First-principles data

* vacancy-ordered double perovskite Rb2SnCl6: DFT (PBEsol) cell volume V 1029 Å³, number of atoms in the cell 36
* Ag2SnSTeSe [Cc]: DFT (r2SCAN) cell volume V 680.3 Å³, number of atoms in the cell 24